{"compound": "tetragonal AlNiON", "space_group": "P4/nmm, No. 129", "method": "DFT (r2SCAN)", "electron occupation of the 3d subshell per nickel atom": 8.5, "occupied Ni 3d band center relative to the Fermi level [eV]": -2.56, "electron occupation of the 3p subshell per aluminum atom": 0.8, "occupied Al 3p band center relative to the Fermi level [eV]": -7.88, "electron occupation of the 2p subshell per oxygen atom": 5.1, "occupied O 2p band center relative to the Fermi level [eV]": -7.93}
{"compound": "trigonal Mn3Ti3O", "space_group": "P-31m, No. 162", "system": "superlattice with a 2 + 2 repeat", "method": "DFT (r2SCAN)", "net magnetic moment μ [μB/atom]": 1.3}